Simulation summary

r2SCAN+rVV10 with HSE06 band edges predicts that a missing tellurium atom (VTe) in Zn₂TeSe (R3m, #160) (growth conditions most conducive to defect formation) has a ΔEf(q = +2) with the Fermi energy at the VBM of 0.93 eV, a ΔEf(q = 0) with the Fermi energy at the VBM of 2.02 eV, a ΔEf(q = -1) with the Fermi energy at the VBM of 3.71 eV and a ΔEf(q = -2) with the Fermi energy at the VBM of 5.00 eV.

r2SCAN with HSE06 band edges gives cobalt incorporated on the scandium sublattice (CoSc) in Sc₃YO₆ (P2₁/m, #11) (2e site at (0.17, 0.25, 0.59), most favorable growth conditions for the defect) a ΔEf(q = +2) with the Fermi energy at the VBM of -0.84 eV, a ΔEf(q = +1) with the Fermi energy at the VBM of -0.44 eV, a ΔEf(q = 0) with the Fermi energy at the VBM of 0.70 eV, a ΔEf(q = -1) with the Fermi energy at the VBM of 2.77 eV and a ΔEf(q = -2) with the Fermi energy at the VBM of 7.00 eV.

r2SCAN with HSE06 band edges predicts that O vacancy in TeO2 (Fdd2) (in the growth that favours it most) (remark: further charges may be stable) has a ΔEf(q = +2) with the Fermi energy at the VBM of -2.54 eV, a ΔEf(q = +1) with the Fermi energy at the VBM of -0.71 eV and a ΔEf(q = 0) with the Fermi energy at the VBM of 1.16 eV.

r2SCAN with HSE06 band edges predicts that a native nitrogen interstitial (Nᵢ) in Hf₃O₃N₂ (Cmcm, #63) (growth conditions most conducive to defect formation) (remark: further charges may be stable) has a ΔEf(q = +3) with the Fermi energy at the VBM of -0.15 eV, a ΔEf(q = +2) with the Fermi energy at the VBM of 1.06 eV, a ΔEf(q = +1) with the Fermi energy at the VBM of 2.11 eV, a ΔEf(q = 0) with the Fermi energy at the VBM of 3.63 eV and a ΔEf(q = -1) with the Fermi energy at the VBM of 5.58 eV.

r2SCAN with HSE06 band edges gives C on N's site in MgSnN2 (Pna21) (site 4a at 0.08 0.62 0.38, in equilibrium with the phases into which the crystal would decompose) a ΔEf(q = +2) with the Fermi energy at the VBM of 4.38 eV, a ΔEf(q = +1) with the Fermi energy at the VBM of 3.73 eV, a ΔEf(q = 0) with the Fermi energy at the VBM of 4.27 eV and a ΔEf(q = -1) with the Fermi energy at the VBM of 5.92 eV.

r2SCAN with HSE06 band edges predicts that nitrogen incorporated on the selenium sublattice (NSe) in Zn₃MgSe₄ (P4̄3m, #215) (growth conditions most conducive to defect formation) (remark: further charges may be stable) has a ΔEf(q = +1) with the Fermi energy at the VBM of 2.92 eV, a ΔEf(q = 0) with the Fermi energy at the VBM of 2.78 eV and a ΔEf(q = -1) with the Fermi energy at the VBM of 3.04 eV.

r2SCAN with HSE06 band edges gives Co on Ti's site in tetragonal PbTiO3 (P4mm) (in the growth that favours it most) a ΔEf(q = +2) with the Fermi energy at the VBM of 1.82 eV, a ΔEf(q = +1) with the Fermi energy at the VBM of 1.33 eV, a ΔEf(q = 0) with the Fermi energy at the VBM of 1.34 eV, a ΔEf(q = -1) with the Fermi energy at the VBM of 1.69 eV and a ΔEf(q = -2) with the Fermi energy at the VBM of 3.33 eV.

r2SCAN with HSE06 band edges gives hydrogen in an interstitial position (Hᵢ) in aluminum nitride (P4₂/mnm, #136) (growth conditions most conducive to defect formation) a ΔEf(q = +1) with the Fermi energy at the VBM of -0.45 eV, a ΔEf(q = 0) with the Fermi energy at the VBM of 3.55 eV and a ΔEf(q = -1) with the Fermi energy at the VBM of 6.36 eV.

r2SCAN with HSE06 band edges predicts that a missing oxygen atom (VO) in β-zinc pyrophosphate (8j site at (0.22, 0.15, 0.22), most favorable growth conditions for the defect) (remark: further charges may be stable) has a ΔEf(q = +2) with the Fermi energy at the VBM of -4.62 eV, a ΔEf(q = +1) with the Fermi energy at the VBM of -0.95 eV and a ΔEf(q = 0) with the Fermi energy at the VBM of 1.31 eV.

r2SCAN with HSE06 band edges gives a missing gallium atom (VGa) in Ga₂Ag₂SeS₃ (C2, #5) (growth conditions most conducive to defect formation) a ΔEf(q = -3) with the Fermi energy at the VBM of 5.91 eV.

r2SCAN+rVV10 with HSE06 band edges predicts that Si vacancy in ZnSiSb2 (I-42d) (in the growth that favours it most) (remark: further charges may be stable) has a ΔEf(q = +1) with the Fermi energy at the VBM of 1.91 eV, a ΔEf(q = 0) with the Fermi energy at the VBM of 1.66 eV, a ΔEf(q = -2) with the Fermi energy at the VBM of 2.75 eV, a ΔEf(q = -3) with the Fermi energy at the VBM of 3.28 eV and a ΔEf(q = -4) with the Fermi energy at the VBM of 4.47 eV.

r2SCAN with HSE06 band edges predicts that fluorine incorporated on the oxygen sublattice (FO) in pseudowollastonite (calcium metasilicate) (C2/c, #15) (Wyckoff position 8f (0.15, 0.15, 0.19), at the chemical potential limit most favorable to the defect) has a ΔEf(q = +1) with the Fermi energy at the VBM of -3.16 eV, a ΔEf(q = 0) with the Fermi energy at the VBM of 2.31 eV and a ΔEf(q = -1) with the Fermi energy at the VBM of 6.81 eV.

r2SCAN with HSE06 band edges gives tin incorporated on the indium sublattice (SnIn) in cubic spinel zinc indium sulfide (growth conditions most conducive to defect formation) (remark: further charges may be stable) a ΔEf(q = +1) with the Fermi energy at the VBM of -1.35 eV and a ΔEf(q = -1) with the Fermi energy at the VBM of 2.93 eV.

r2SCAN with HSE06 band edges predicts that a native germanium interstitial (Geᵢ) in BeGeN₂ (Pna2₁, #33) (Δμ from equilibrium with the host's decomposition products) (remark: further charges may be stable) has a ΔEf(q = +2) with the Fermi energy at the VBM of 5.03 eV, a ΔEf(q = +1) with the Fermi energy at the VBM of 8.60 eV, a ΔEf(q = 0) with the Fermi energy at the VBM of 11.16 eV and a ΔEf(q = -1) with the Fermi energy at the VBM of 14.75 eV.

r2SCAN with HSE06 band edges predicts that hydrogen in an interstitial position (Hᵢ) in GaCd₂AgS₄ (I4̄2m, #121) (growth conditions most conducive to defect formation) has a ΔEf(q = +1) with the Fermi energy at the VBM of 0.10 eV and a ΔEf(q = -1) with the Fermi energy at the VBM of 3.95 eV.

r2SCAN with HSE06 band edges gives carbon incorporated on the oxygen sublattice (CO) in Zr₃O₃N₂ (Cm, #8) (2a site at x = 0.55, y = 0, z = 0.01, growth conditions giving the lowest defect formation energy) (remark: further charges may be stable) a ΔEf(q = +4) with the Fermi energy at the VBM of -1.87 eV, a ΔEf(q = +3) with the Fermi energy at the VBM of -0.81 eV, a ΔEf(q = +2) with the Fermi energy at the VBM of 0.33 eV, a ΔEf(q = +1) with the Fermi energy at the VBM of 2.22 eV, a ΔEf(q = 0) with the Fermi energy at the VBM of 4.54 eV and a ΔEf(q = -1) with the Fermi energy at the VBM of 5.95 eV.